DFT results

Mg3ZnO4 (space group Cmmm) by r²SCAN → dominant Raman mode frequency 578 cm^-1, percentage contribution of the strongest mode to the total integrated Raman intensity 31, scattering efficiency of the most intense Raman band 6.9 ×10⁻⁹ per cm per sr, sum of the scattering efficiencies of all Raman lines 23 ×10⁻⁹ per cm per sr, mean ε_∞ 3.35
LaGaZrO5 (space group C2/c) by r²SCAN → dominant Raman mode frequency 314 cm^-1, percentage contribution of the strongest mode to the total integrated Raman intensity 19, scattering efficiency of the most intense Raman band 96 ×10⁻⁹ per cm per sr, sum of the scattering efficiencies of all Raman lines 500 ×10⁻⁹ per cm per sr, mean ε_∞ 4.05
AgPb4O4Cl (space group P4/n, tetragonal) by r2SCAN+rVV10 and r2SCAN → dominant Raman mode frequency 150 cm^-1, percentage contribution of the strongest mode to the total integrated Raman intensity 46, scattering efficiency of the most intense Raman band 1300 ×10⁻⁹ per cm per sr, sum of the scattering efficiencies of all Raman lines 2900 ×10⁻⁹ per cm per sr, mean ε_∞ 5.33
CdSiN2 (space group Pna21, orthorhombic) by r²SCAN → dominant Raman mode frequency 576 cm^-1, percentage contribution of the strongest mode to the total integrated Raman intensity 37, scattering efficiency of the most intense Raman band 66 ×10⁻⁹ per cm per sr, sum of the scattering efficiencies of all Raman lines 180 ×10⁻⁹ per cm per sr, mean ε_∞ 5.25
half-Heusler titanium nickel stannide by r²SCAN → dominant Raman mode frequency 252 cm^-1, percentage contribution of the strongest mode to the total integrated Raman intensity 65, scattering efficiency of the most intense Raman band 9900 ×10⁻⁹ per cm per sr, sum of the scattering efficiencies of all Raman lines 15000 ×10⁻⁹ per cm per sr, mean ε_∞ 21.45
Au3InTiTe4 (space group P-43m, cubic) by r2SCAN+rVV10 and r2SCAN → dominant Raman mode frequency 165 cm^-1, percentage contribution of the strongest mode to the total integrated Raman intensity 53, scattering efficiency of the most intense Raman band 48000 ×10⁻⁹ per cm per sr, sum of the scattering efficiencies of all Raman lines 90000 ×10⁻⁹ per cm per sr, mean ε_∞ 12.73
ordered Hf0.75Zr0.25O2 (space group P-1, triclinic) by r²SCAN → dominant Raman mode frequency 654 cm^-1, percentage contribution of the strongest mode to the total integrated Raman intensity 10, scattering efficiency of the most intense Raman band 59 ×10⁻⁹ per cm per sr, sum of the scattering efficiencies of all Raman lines 570 ×10⁻⁹ per cm per sr, mean ε_∞ 4.62
CaSnO2S (space group P4mm, tetragonal) by r²SCAN → dominant Raman mode frequency 423 cm^-1, percentage contribution of the strongest mode to the total integrated Raman intensity 42, scattering efficiency of the most intense Raman band 370 ×10⁻⁹ per cm per sr, sum of the scattering efficiencies of all Raman lines 880 ×10⁻⁹ per cm per sr, mean ε_∞ 4.45
Sr3W2O9 (space group C2/c, monoclinic) by r²SCAN → dominant Raman mode frequency 877 cm^-1, percentage contribution of the strongest mode to the total integrated Raman intensity 22, scattering efficiency of the most intense Raman band 560 ×10⁻⁹ per cm per sr, sum of the scattering efficiencies of all Raman lines 2500 ×10⁻⁹ per cm per sr, mean ε_∞ 4.30
Ag2Ga2SeS3 (space group C2, monoclinic) by r²SCAN → dominant Raman mode frequency 229 cm^-1, percentage contribution of the strongest mode to the total integrated Raman intensity 29, scattering efficiency of the most intense Raman band 1400 ×10⁻⁹ per cm per sr, sum of the scattering efficiencies of all Raman lines 4900 ×10⁻⁹ per cm per sr, mean ε_∞ 6.58
Zr2FePdBi2 (space group I-42d, tetragonal) by r²SCAN → dominant Raman mode frequency 74 cm^-1, percentage contribution of the strongest mode to the total integrated Raman intensity 22, scattering efficiency of the most intense Raman band 5500 ×10⁻⁹ per cm per sr, sum of the scattering efficiencies of all Raman lines 25000 ×10⁻⁹ per cm per sr, mean ε_∞ 20.61
ZnS (zinc(II) sulfide) (space group P63mc, hexagonal) by r²SCAN → dominant Raman mode frequency 274 cm^-1, percentage contribution of the strongest mode to the total integrated Raman intensity 40, scattering efficiency of the most intense Raman band 15 ×10⁻⁹ per cm per sr, sum of the scattering efficiencies of all Raman lines 37 ×10⁻⁹ per cm per sr, mean ε_∞ 5.43 [experimental value: ZnS (ZnS type): electronic permittivity 5.07]
Sr(PF6)2 (strontium hexafluorophosphate) (space group P-4m2, tetragonal) by r2SCAN+rVV10 and r2SCAN → dominant Raman mode frequency 716 cm^-1, percentage contribution of the strongest mode to the total integrated Raman intensity 56, scattering efficiency of the most intense Raman band 24 ×10⁻⁹ per cm per sr, sum of the scattering efficiencies of all Raman lines 42 ×10⁻⁹ per cm per sr, mean ε_∞ 1.83
MgSiAsP (space group Cc, monoclinic) by r²SCAN → dominant Raman mode frequency 307 cm^-1, percentage contribution of the strongest mode to the total integrated Raman intensity 17, scattering efficiency of the most intense Raman band 320 ×10⁻⁹ per cm per sr, sum of the scattering efficiencies of all Raman lines 1800 ×10⁻⁹ per cm per sr, mean ε_∞ 8.22
MgGa2Te3Se (space group P1, triclinic) by r2SCAN+rVV10 and r2SCAN → dominant Raman mode frequency 110 cm^-1, percentage contribution of the strongest mode to the total integrated Raman intensity 30, scattering efficiency of the most intense Raman band 3700 ×10⁻⁹ per cm per sr, sum of the scattering efficiencies of all Raman lines 13000 ×10⁻⁹ per cm per sr, mean ε_∞ 7.33
chalcopyrite ZnSiAs2 (space group I-42d) by r²SCAN → dominant Raman mode frequency 135 cm^-1, percentage contribution of the strongest mode to the total integrated Raman intensity 32, scattering efficiency of the most intense Raman band 1400 ×10⁻⁹ per cm per sr, sum of the scattering efficiencies of all Raman lines 4200 ×10⁻⁹ per cm per sr, mean ε_∞ 11.02 [experimental value: electronic permittivity 10.475 (along c)]
Bi6TiO8(PO4)2 (space group C2, monoclinic) by r²SCAN → dominant Raman mode frequency 108 cm^-1, percentage contribution of the strongest mode to the total integrated Raman intensity 9, scattering efficiency of the most intense Raman band 140 ×10⁻⁹ per cm per sr, sum of the scattering efficiencies of all Raman lines 1700 ×10⁻⁹ per cm per sr, mean ε_∞ 4.94
NbPtGa (space group F-43m, cubic) by r²SCAN → dominant Raman mode frequency 189 cm^-1, percentage contribution of the strongest mode to the total integrated Raman intensity 63, scattering efficiency of the most intense Raman band 18000 ×10⁻⁹ per cm per sr, sum of the scattering efficiencies of all Raman lines 29000 ×10⁻⁹ per cm per sr, mean ε_∞ 22.91
LaZn5 (space group P6/mmm) by r²SCAN → dominant Raman mode frequency 136 cm^-1
SrSiN2 (space group P21/c) by r²SCAN → dominant Raman mode frequency 299 cm^-1, percentage contribution of the strongest mode to the total integrated Raman intensity 14, scattering efficiency of the most intense Raman band 40 ×10⁻⁹ per cm per sr, sum of the scattering efficiencies of all Raman lines 280 ×10⁻⁹ per cm per sr, mean ε_∞ 4.43